DFT results

crystal; symmetry; theory; result
Au3LaSi; I4mm; r2SCAN meta-GGA; "zz component of the La electric-field-gradient tensor in its principal axis system 0.70 ×10²¹ V/m²; La quadrupolar asymmetry parameter ηQ 0.00; magnitude of the La quadrupole coupling constant 3.47 MHz; highest La NQR frequency 0.744 MHz; Si quadrupolar asymmetry parameter ηQ 0.00"
langbeinite-type Rb2Cd2S3O12; -; r2SCAN meta-GGA; "zz component of the S electric-field-gradient tensor in its principal axis system -0.42 ×10²¹ V/m²; S quadrupolar asymmetry parameter ηQ 0.69; magnitude of the S quadrupole coupling constant 0.713 MHz; highest S NQR frequency 0.384 MHz"
Ag6PtF12; R-3; r2SCAN meta-GGA; "zz component of the Ag electric-field-gradient tensor in its principal axis system 2.31 ×10²¹ V/m²; Ag quadrupolar asymmetry parameter ηQ 0.12"
Er5Sb3; P6_3/mcm; r²SCAN+rVV10; "zz component of the Sb electric-field-gradient tensor in its principal axis system 6.52 ×10²¹ V/m²; Sb quadrupolar asymmetry parameter ηQ 0.17; magnitude of the Sb quadrupole coupling constant 85.7 MHz; highest Sb NQR frequency 25.5 MHz"
Ag2BaTeSe4; I222; r²SCAN+rVV10; "zz component of the Te electric-field-gradient tensor in its principal axis system -3.28 ×10²¹ V/m²; Te quadrupolar asymmetry parameter ηQ 0.75; zz component of the Se electric-field-gradient tensor in its principal axis system 26.4 ×10²¹ V/m²; Se quadrupolar asymmetry parameter ηQ 0.86"
AuAgLa2Ge2; P3m1; r2SCAN meta-GGA; "zz component of the Ag electric-field-gradient tensor in its principal axis system 18.4 ×10²¹ V/m²; Ag quadrupolar asymmetry parameter ηQ 0.00"
TlAgCo2Cl6; C2/c; r²SCAN+U+rVV10; "zz component of the Tl electric-field-gradient tensor in its principal axis system 5.70 ×10²¹ V/m²; Tl quadrupolar asymmetry parameter ηQ 0.30; zz component of the Ag electric-field-gradient tensor in its principal axis system 2.74 ×10²¹ V/m²; Ag quadrupolar asymmetry parameter ηQ 0.47; zz component of the Co electric-field-gradient tensor in its principal axis system -0.57 ×10²¹ V/m²; Co quadrupolar asymmetry parameter ηQ 0.56"
Pd6MnV2; C2/m; r2SCAN meta-GGA; "zz component of the V electric-field-gradient tensor in its principal axis system -0.95 ×10²¹ V/m²; V quadrupolar asymmetry parameter ηQ 0.23; magnitude of the V quadrupole coupling constant 1.19 MHz; highest V NQR frequency 0.253 MHz; zz component of the Mn electric-field-gradient tensor in its principal axis system -2.27 ×10²¹ V/m²; Mn quadrupolar asymmetry parameter ηQ 0.11"
NpCuFrSe3; Cmcm; r²SCAN+rVV10; "zz component of the Fr electric-field-gradient tensor in its principal axis system 15.9 ×10²¹ V/m²; Fr quadrupolar asymmetry parameter ηQ 0.76; zz component of the Cu electric-field-gradient tensor in its principal axis system -0.64 ×10²¹ V/m²; Cu quadrupolar asymmetry parameter ηQ 0.40; magnitude of the Cu quadrupole coupling constant 3.41 MHz; highest Cu NQR frequency 1.75 MHz"
CuCoScSi2; I-4m2; r2SCAN meta-GGA; "zz component of the Si electric-field-gradient tensor in its principal axis system -0.69 ×10²¹ V/m²; Si quadrupolar asymmetry parameter ηQ 0.14"
EuAgMo2O8; I-4; r2SCAN meta-GGA; "zz component of the Ag electric-field-gradient tensor in its principal axis system -3.29 ×10²¹ V/m²; Ag quadrupolar asymmetry parameter ηQ 0.00"
YRh4In; F-43m; r2SCAN meta-GGA; "zz component of the Y electric-field-gradient tensor in its principal axis system 0.00 ×10²¹ V/m²; zz component of the Rh electric-field-gradient tensor in its principal axis system -0.49 ×10²¹ V/m²; Rh quadrupolar asymmetry parameter ηQ 0.00; zz component of the In electric-field-gradient tensor in its principal axis system 0.00 ×10²¹ V/m²"